Computed values

TiSnS3Se, neutral Sn-on-Ti antisite (next to 4 S and 2 Se) in a sheet, 36-atom cell by LDA (remark: doubtful) -> conduction band minimum below the vacuum level 5.84 eV
ordered Sr1.5Ca0.5Mg [P4/mmm, No. 123], lattice fixed to that of Ba3CaMg2 by r2SCAN -> N(E) within ~0.2 eV of EF 0.991 states/eV per atom, Drude plasma energy ħω_p averaged over directions 3.753 eV, ħω_p,ab 3.843 eV, direction-averaged ρλ 18.57 10⁻¹⁶ Ω m², basal-plane ρλ 18.19 10⁻¹⁶ Ω m², out-of-plane (c-axis) ρλ product 19.40 10⁻¹⁶ Ω m²
BaCoO3 (barium cobaltate) [C2, No. 5] by r²SCAN+U -> E_above_hull 46 meV per atom, mass density 6.36 g/cm3 [experiment: BaCoO3 (BaNiO3 type, P63/mmc): density = 6.1 g/cm³]
ordered P2Se0.5S0.5 [P-1, No. 2] by r²SCAN+D3(BJ) -> mass density 3.199 g/cm3, mean nearest-neighbour (NN) spacing 2.215 angstrom, lattice constant a 6.218 angstrom, b-axis lattice constant 6.222 angstrom, c 7.608 angstrom, mean Se–neighbor distance (2 nearest neighbors) 2.323 angstrom
pyrite-type palladium dinitride, (302)-oriented surface by r2SCAN (remark: perhaps lowered by a distortion) -> surface formation energy 0.49 J m⁻²
φ-AgIn2, biaxially strained by -4.5% in the (110) plane, cell otherwise fixed by HSE06 -> computed bandgap 0.00 eV [experiment: unstrained AgIn2 (C16, I4/mcm): band gap = 0 eV (a metal, no gap)]
Pnma LaScO3(100) on P-4m2 InGaSb2(100) [zincblende (110)] by r²SCAN+rVV10 with HSE06 band edges -> VBO (LaScO3 relative to InGaSb2) -3.41 eV, CBO (LaScO3 relative to InGaSb2) 2.31 eV
Ca2Zn2As3 [C2/m] by r²SCAN+SOC (remark: The undoped crystal's own electrons and holes change the coefficient by 10 μV/K or more up to 10¹⁸ per cm³ at 600 K and up to 10¹⁹ at 900 K, and the second set's often at heavier doping and lower temperature too. Those values hang on the gap, and on giving electrons and holes the same relaxation time. r2SCAN usually makes a gap too narrow. HSE06 gives these bands a gap of 0.80 eV) -> undoped σ/τ along the least conducting axis at 300 K 4.7e-05 ×10¹⁸ per Ω m s, undoped σ/τ along the least conducting axis at 600 K 0.014 ×10¹⁸ per Ω m s, undoped σ/τ along the least conducting axis at 900 K 0.10 ×10¹⁸ per Ω m s